seleninyl fluoride (P1), at 2 GPa / HSE06+D3(BJ) / lowest optical phonon at the zone centre (negative if imaginary) 119.3 cm⁻¹
CdZnSe2 (Pnma) / r2SCAN+rVV10 / electrons per atom (filled shells, Cd 4d) 10 / band centre from the valence band top (filled shells, Cd 4d) -8.30 eV / electrons per atom (filled shells, Zn 3d) 10 / band centre from the valence band top (filled shells, Zn 3d) -6.57 eV / electrons per atom (filled shells, Se 4p) 5.2 / band centre from the valence band top (filled shells, Se 4p) -2.44 eV
CaGa2As2 (P63/mmc), P substituting for As (P_As), in the growth environment that most promotes this defect / r2SCAN with HSE06 band edges / formation energy with Fermi level at valence band top (charge 0) 0.04 eV / formation energy with Fermi level at valence band top (charge -1) 0.94 eV / formation energy with Fermi level at valence band top (charge -2) 1.95 eV
MnNi2Au (P4/mmm) / DFT-r2SCAN / field gradient's asymmetry (Mn) 0.00 / field gradient Vzz (Ni) 1.67 ×10²¹ V/m² / field gradient's asymmetry (Ni) 0.74
Cd4OS3 (P-43m) / a model fitted to full electron-phonon transport (PBEsol, on bands fitted to HSE06's, with spin-orbit coupling) / best power factor with holes, as a mean over directions, by a model fitted to full matrix elements 12 μW/(cm K²)
Pm-3m PrMg(100) on I-42m Ag2ZnSnS4(001) / r2SCAN+rVV10 / shortest distance across 2.61 Å / interface dipole -2.14 eV
HfSiO4 (I41/amd), Si on Hf's site next to a vacancy of Hf / DFT-r2SCAN (remark: the host may rearrange around Si_Hf–v_Hf(+1)) / transition level above valence band (+1/0) 0.20 eV
Sr3Bi2Se6 (R-3m) / r2SCAN+rVV10 / magnetic moment 0.00 μB per atom
Ti2CrRu (P4/mmm) / DFT-r2SCAN / electrons per atom (filled shells, Ti 3d) 2.8 / band centre from the Fermi level (filled shells, Ti 3d) -1.92 eV / electrons per atom (filled shells, Cr 3d) 5.1 / band centre from the Fermi level (filled shells, Cr 3d) -1.64 eV / electrons per atom (filled shells, Ru 4d) 7.4 / band centre from the Fermi level (filled shells, Ru 4d) -2.74 eV
Cu6Ga2BiSb (P-6m2) / DFT-r2SCAN (remark: doubtful) / density of states within about 0.2 eV of the Fermi level 0.400 states/eV per atom
Pd7SnSb2Te2 (I4/mmm) / DFT-r2SCAN / states at the Fermi level per eV per atom of its element (Te 5p) 0.57
selenium dioxide (Aea2) / rVV10 / lowest optical phonon at the zone centre (negative if imaginary) -28.55 cm⁻¹